Simulation summary

At the PET-MAD-S 1.6 (machine-learned potential) level, AlB2N2P (I-4m2, tetragonal) shows a conventional cell volume (12 atoms) of 112.6 Å³.
At the r²SCAN level, rubidium magnesium hydride (RbMgH3) (P6_3/mmc, hexagonal) shows a volume of the unit cell (Z = 4) of 294.2 Å³.
According to r²SCAN, sodium niobium oxide (NaNbO2) (P6_3/mmc, hexagonal) has a unit cell volume (Z = 2) of 86.96 Å³.
According to GGA-PBEsol, rhombohedral PrAlO3 has a cell volume V (hexagonal axes) of 314.2 Å³, a number of formula units Z of 6 and a volume per atom of 10.47 Å³.
At the r²SCAN level, calcium iridium silicide (Ca2Ir3Si) (R-3m, rhombohedral) shows a unit-cell volume (hexagonal axes, 18 atoms) of 309.6 Å³.
According to GGA-PBEsol, rutile HfO2 has a volume of the conventional unit cell (6 atoms) of 74.89 Å³.
At the r²SCAN level, cubic perovskite SrRuO3 (remark: doubtful) shows a unit cell volume of 61.74 Å³ and a number of formula units Z of 1.
At the optB88-vdW level, Ag (Fm-3m) shows a volume of the conventional unit cell (4 atoms) of 71.97 Å³ and a volume per atom of 17.99 Å³.
According to r²SCAN, calcium copper silicide (CaCu2Si2) (P4/nmm, tetragonal) has a unit cell volume of 159.6 Å³ and a number of atoms in the cell of 10.
At the GGA-PBEsol level, Cu2CdGeTe4 (I-42m) shows a cell volume of 445.9 Å³ and a number of atoms in the cell of 16.
According to GGA-PBEsol, gallium aluminum arsenide (GaAlAs2) (P3m1, trigonal) has a unit cell volume of 91.96 Å³, a number of formula units Z of 1 and a volume per atom of 22.99 Å³.
According to PBEsol+D3, C9H6FNO3S (P-1, triclinic) has a unit cell volume of 415.8 Å³ and a number of formula units Z of 2.
At the r²SCAN level, iridium oxide (IrO) (P4_2/mmc, tetragonal) shows a unit cell volume of 45.88 Å³, a number of atoms in the cell of 4 and a volume per atom of 11.47 Å³.
At the r²SCAN level, yttrium zirconium nitride (Y8ZrN6) (R-3, rhombohedral) shows a cell volume (hexagonal axes) of 805.5 Å³, a number of atoms in the cell of 45 and a volume per atom of 17.90 Å³.
According to r2SCAN+rVV10, tin bismuth fluoride (Sn2BiF) (P1, triclinic) has a unit cell volume (Z = 5) of 563.0 Å³ and a volume per atom of 28.15 Å³.
At the HSE12 level, Bi2Sb4As3Se3 (P-1, triclinic) shows a volume of the conventional unit cell (12 atoms) of 313.3 Å³ and a volume per atom of 26.11 Å³.